Calculated properties

r2SCAN gives Ga₅Sr (space group I4/mmm, tetragonal) an energy above hull of 24 meV/atom, a cohesive energy of 3.04 eV/atom, a states at Fermi level of 0.27 per eV per atom, an unenhanced Sommerfeld coefficient of 3.78 mJ/(mol K²) and a density of 5.75 g/cm³.
r2SCAN gives Al₂Ga₃Sr₃ (space group Pnma, orthorhombic) an energy above hull of 35 meV/atom, a cohesive energy of 3.08 eV/atom, a states at Fermi level of 0.42 per eV per atom, an unenhanced Sommerfeld coefficient of 7.92 mJ/(mol K²) and a density of 4.15 g/cm³.
r2SCAN predicts that InCuRu₂Sc₄ (space group R-3m, rhombohedral) has an energy above hull of 85 meV/atom, a cohesive energy of 4.86 eV/atom, a states at Fermi level of 0.53 per eV per atom, an unenhanced Sommerfeld coefficient of 9.92 mJ/(mol K²) and a density of 6.54 g/cm³.
r2SCAN predicts that Ba3PdAg (space group Cmcm) has an energy above hull of 34 meV/atom, a cohesive energy of 2.96 eV/atom, a states at Fermi level of 0.68 per eV per atom, an unenhanced Sommerfeld coefficient of 8.00 mJ/(mol K²) and a density of 5.13 g/cm³.
r2SCAN gives AlGaAu₂Y (space group P4/nmm, tetragonal) an energy above hull of 15 meV/atom, a cohesive energy of 4.20 eV/atom, a states at Fermi level of 0.39 per eV per atom, an unenhanced Sommerfeld coefficient of 4.60 mJ/(mol K²), a density of 9.86 g/cm³ and a formation energy with spin-orbit coupling of -0.754 eV/atom.
r²SCAN+rVV10 predicts that BiYTe (space group P4/nmm, tetragonal) has an energy above hull of 0.0 meV/atom, a cohesive energy of 4.33 eV/atom, a states at Fermi level of 0.12 per eV per atom, an unenhanced Sommerfeld coefficient of 0.84 mJ/(mol K²), a density of 7.97 g/cm³ and a formation energy with spin-orbit coupling of -1.186 eV/atom.
r²SCAN+rVV10 gives orthorhombic NiTa₂Se₅ an energy above hull of 0.0 meV/atom, a cohesive energy of 5.22 eV/atom, a states at Fermi level of 0.18 per eV per atom, an unenhanced Sommerfeld coefficient of 3.44 mJ/(mol K²), a density of 7.65 g/cm³ and a formation energy with spin-orbit coupling of -0.831 eV/atom.
r2SCAN predicts that IrPtGe4 (space group I41/amd) has an energy above hull of 29 meV/atom, a cohesive energy of 5.00 eV/atom, a states at Fermi level of 0.20 per eV per atom, an unenhanced Sommerfeld coefficient of 2.88 mJ/(mol K²), a density of 10.66 g/cm³ and a formation energy with spin-orbit coupling of -0.268 eV/atom.
r2SCAN gives Ni6Zn2C (space group P4/mmm) an energy above hull of 63 meV/atom, a cohesive energy of 4.38 eV/atom, a states at Fermi level of 0.18 per eV per atom, an unenhanced Sommerfeld coefficient of 3.87 mJ/(mol K²) and a density of 8.61 g/cm³.
r²SCAN+rVV10 predicts that Ti₈CaS₁₆ (space group P-3m1, trigonal) has an energy above hull of 0.0 meV/atom, a cohesive energy of 5.26 eV/atom, a states at Fermi level of 0.43 per eV per atom, an unenhanced Sommerfeld coefficient of 25.2 mJ/(mol K²) and a density of 3.08 g/cm³.
r2SCAN gives Ga₄Au₄Ba (space group P4₂/nmc, tetragonal) an energy above hull of 4 meV/atom, a cohesive energy of 3.47 eV/atom, a states at Fermi level of 0.40 per eV per atom, an unenhanced Sommerfeld coefficient of 8.55 mJ/(mol K²), a density of 10.66 g/cm³ and a formation energy with spin-orbit coupling of -0.480 eV/atom.
r2SCAN predicts that Zn₂Ti₄O (space group Fd-3m, cubic) has an energy above hull of 37 meV/atom, a cohesive energy of 4.47 eV/atom, a states at Fermi level of 0.52 per eV per atom, an unenhanced Sommerfeld coefficient of 8.61 mJ/(mol K²) and a density of 5.84 g/cm³.
r2SCAN predicts that CrNbTa₄ (space group P4/mmm, tetragonal) has an energy above hull of 61 meV/atom, a cohesive energy of 6.90 eV/atom, a states at Fermi level of 1.08 per eV per atom, an unenhanced Sommerfeld coefficient of 15.30 mJ/(mol K²), a density of 14.15 g/cm³ and a formation energy with spin-orbit coupling of 0.048 eV/atom.
r2SCAN predicts that Hf₃CS₃ (space group P2₁/m, monoclinic) has an energy above hull of 12 meV/atom, a cohesive energy of 6.69 eV/atom, a states at Fermi level of 0.19 per eV per atom, an unenhanced Sommerfeld coefficient of 3.15 mJ/(mol K²), a density of 8.64 g/cm³ and a formation energy with spin-orbit coupling of -1.608 eV/atom.
r2SCAN predicts that Ni₁₂Pr₂P₇ (space group P-6, hexagonal) has an energy above hull of 37 meV/atom, a states at Fermi level of 0.44 per eV per atom, an unenhanced Sommerfeld coefficient of 21.6 mJ/(mol K²) and a density of 7.51 g/cm³.
r2SCAN gives ordered YIn₀.₂Al₀.₈ (space group P4/mmm, tetragonal) an energy above hull of 54 meV/atom, a cohesive energy of 4.20 eV/atom, a states at Fermi level of 0.35 per eV per atom, an unenhanced Sommerfeld coefficient of 1.64 mJ/(mol K²) and a density of 4.61 g/cm³.